Simulation summary

V2Ru3Rh3 in Pmmm | DFT (r2SCAN) | V 3d projected DOS at the Fermi level (states/eV per V atom): 0.73 | Ru 4d projected DOS at the Fermi level (states/eV per Ru atom): 1.06 | Rh 4d projected DOS at the Fermi level (states/eV per Rh atom): 0.60
tetragonal Sr-Au-Al compound SrAu2Al2 in I4/mmm | DFT (r2SCAN) | Sr 4d projected DOS at the Fermi level (states/eV per Sr atom): 0.56 | Au 5d projected DOS at the Fermi level (states/eV per Au atom): 0.12 | Al 3p projected DOS at the Fermi level (states/eV per Al atom): 0.58
orthorhombic Mg-Ir-Sn compound MgIrSn in Pnma | DFT (r2SCAN) | Ir 5d projected DOS at the Fermi level (states/eV per Ir atom): 0.44 | Sn 5s projected DOS at the Fermi level (states/eV per Sn atom): 0.053 | Sn 5p projected DOS at the Fermi level (states/eV per Sn atom): 0.39
NiRhSn2 in P-3m1 | DFT (r2SCAN) | Ni 3d projected DOS at the Fermi level (states/eV per Ni atom): 0.40 | Rh 4d projected DOS at the Fermi level (states/eV per Rh atom): 0.43 | Sn 5s projected DOS at the Fermi level (states/eV per Sn atom): 0.054 | Sn 5p projected DOS at the Fermi level (states/eV per Sn atom): 0.35
Ba2Au7Ge in P-4m2 | DFT (r2SCAN) | Ba 5d projected DOS at the Fermi level (states/eV per Ba atom): 0.29 | Au 5d projected DOS at the Fermi level (states/eV per Au atom): 0.065 | Ge 4s projected DOS at the Fermi level (states/eV per Ge atom): 0.042 | Ge 4p projected DOS at the Fermi level (states/eV per Ge atom): 0.51
orthorhombic Sc-In-Ga compound Sc2InGa in Pmma | DFT (r2SCAN) | Sc 3d projected DOS at the Fermi level (states/eV per Sc atom): 0.61 | In 5s projected DOS at the Fermi level (states/eV per In atom): 0.015 | In 5p projected DOS at the Fermi level (states/eV per In atom): 0.10 | Ga 4s projected DOS at the Fermi level (states/eV per Ga atom): 0.032 | Ga 4p projected DOS at the Fermi level (states/eV per Ga atom): 0.12
monoclinic lanthanum rhenium osmium boride La2ReOs2B5 in C2 | DFT (r2SCAN) | La 5d projected DOS at the Fermi level (states/eV per La atom): 0.27 | La 4f projected DOS at the Fermi level (states/eV per La atom): 0.041 | Re 5d projected DOS at the Fermi level (states/eV per Re atom): 0.38 | Os 5d projected DOS at the Fermi level (states/eV per Os atom): 0.23 | B 2p projected DOS at the Fermi level (states/eV per B atom): 0.057
Mg3Ir2CuIn3 in P-62m | DFT (r2SCAN) | Ir 5d projected DOS at the Fermi level (states/eV per Ir atom): 0.48 | Cu 3d projected DOS at the Fermi level (states/eV per Cu atom): 0.057 | In 5s projected DOS at the Fermi level (states/eV per In atom): 0.069 | In 5p projected DOS at the Fermi level (states/eV per In atom): 0.40
monoclinic neodymium cobalt carbide NdCoC2 in Cc | DFT (r2SCAN) | Nd 5d projected DOS at the Fermi level (states/eV per Nd atom): 0.13 | Co 3d projected DOS at the Fermi level (states/eV per Co atom): 0.34 | C 2p projected DOS at the Fermi level (states/eV per C atom): 0.057
TaPd6Au5 in Cmmm | DFT (r2SCAN) | Ta 5d projected DOS at the Fermi level (states/eV per Ta atom): 0.53 | Pd 4d projected DOS at the Fermi level (states/eV per Pd atom): 0.18 | Au 5d projected DOS at the Fermi level (states/eV per Au atom): 0.096
tetragonal hafnium rhodium carbide Hf3Rh2C2 in I4/mmm | DFT (r2SCAN) | Hf 5d projected DOS at the Fermi level (states/eV per Hf atom): 0.18 | Rh 4d projected DOS at the Fermi level (states/eV per Rh atom): 0.21 | C 2p projected DOS at the Fermi level (states/eV per C atom): 0.12
Sn3O(PO4)3 in P21/m | DFT (r2SCAN) | Sn 5s projected DOS at the Fermi level (states/eV per Sn atom): 0.23 | Sn 5p projected DOS at the Fermi level (states/eV per Sn atom): 0.070 | P 3p projected DOS at the Fermi level (states/eV per P atom): 0.012 | O 2p projected DOS at the Fermi level (states/eV per O atom): 0.034
orthorhombic calcium gallium germanide Ca3Ga3Ge2 in Cmcm | DFT (r2SCAN) | Ca 3d projected DOS at the Fermi level (states/eV per Ca atom): 0.32 | Ga 4s projected DOS at the Fermi level (states/eV per Ga atom): 0.026 | Ga 4p projected DOS at the Fermi level (states/eV per Ga atom): 0.29 | Ge 4s projected DOS at the Fermi level (states/eV per Ge atom): 0.024 | Ge 4p projected DOS at the Fermi level (states/eV per Ge atom): 0.13
trigonal Nb6C2N in P-3m1 | DFT (r2SCAN) | Nb 4d projected DOS at the Fermi level (states/eV per Nb atom): 0.44 | C 2p projected DOS at the Fermi level (states/eV per C atom): 0.043 | N 2p projected DOS at the Fermi level (states/eV per N atom): 0.045
Ti5Mn4Au in P4/mmm | DFT (r2SCAN) | Ti 3d projected DOS at the Fermi level (states/eV per Ti atom): 0.58 | Mn 3d projected DOS at the Fermi level (states/eV per Mn atom): 0.65 | Au 5d projected DOS at the Fermi level (states/eV per Au atom): 0.16
ScGa6Al in P4/mmm | DFT (r2SCAN) | Sc 3d projected DOS at the Fermi level (states/eV per Sc atom): 0.75 | Ga 4s projected DOS at the Fermi level (states/eV per Ga atom): 0.091 | Ga 4p projected DOS at the Fermi level (states/eV per Ga atom): 0.23 | Al 3p projected DOS at the Fermi level (states/eV per Al atom): 0.15
monoclinic nickel ruthenium arsenide NiRuAs4 in P2/m | DFT (r2SCAN) | Ni 3d projected DOS at the Fermi level (states/eV per Ni atom): 0.30 | Ru 4d projected DOS at the Fermi level (states/eV per Ru atom): 0.58 | As 4s projected DOS at the Fermi level (states/eV per As atom): 0.032 | As 4p projected DOS at the Fermi level (states/eV per As atom): 0.20
NbNiTe2 in P21/c | r2SCAN+rVV10 | Ni 3d projected DOS at the Fermi level (states/eV per Ni atom): 0.42 | Nb 4d projected DOS at the Fermi level (states/eV per Nb atom): 0.88 | Te 5s projected DOS at the Fermi level (states/eV per Te atom): 0.008 | Te 5p projected DOS at the Fermi level (states/eV per Te atom): 0.19
monoclinic yttrium scandium antimonide YSc5Sb6 in C2/m | r2SCAN+rVV10 | Y 4d projected DOS at the Fermi level (states/eV per Y atom): 0.18 | Sc 3d projected DOS at the Fermi level (states/eV per Sc atom): 0.19 | Sb 5s projected DOS at the Fermi level (states/eV per Sb atom): 0.001 | Sb 5p projected DOS at the Fermi level (states/eV per Sb atom): 0.082
La3MgIn12 in P4/mmm | DFT (r2SCAN) | La 5d projected DOS at the Fermi level (states/eV per La atom): 0.54 | La 4f projected DOS at the Fermi level (states/eV per La atom): 0.13 | In 5s projected DOS at the Fermi level (states/eV per In atom): 0.096 | In 5p projected DOS at the Fermi level (states/eV per In atom): 0.29
monoclinic Pd-Cu-Zn compound PdCu3Zn in C2/m | DFT (r2SCAN) | Pd 4d projected DOS at the Fermi level (states/eV per Pd atom): 0.19 | Cu 3d projected DOS at the Fermi level (states/eV per Cu atom): 0.10 | Zn 3d projected DOS at the Fermi level (states/eV per Zn atom): 0.009
orthorhombic erbium cobalt silicide ErCoSi2 in Cmcm | DFT (r2SCAN) | Er 5d projected DOS at the Fermi level (states/eV per Er atom): 0.47 | Co 3d projected DOS at the Fermi level (states/eV per Co atom): 0.66 | Si 3p projected DOS at the Fermi level (states/eV per Si atom): 0.20
tetragonal Ta-Ru-Rh compound Ta6RuRh in I4/mmm | DFT (r2SCAN) | Ta 5d projected DOS at the Fermi level (states/eV per Ta atom): 0.44 | Ru 4d projected DOS at the Fermi level (states/eV per Ru atom): 0.42 | Rh 4d projected DOS at the Fermi level (states/eV per Rh atom): 0.64
Zr2V3Co in R-3m | DFT (r2SCAN) | Zr 4d projected DOS at the Fermi level (states/eV per Zr atom): 0.39 | V 3d projected DOS at the Fermi level (states/eV per V atom): 0.65 | Co 3d projected DOS at the Fermi level (states/eV per Co atom): 0.42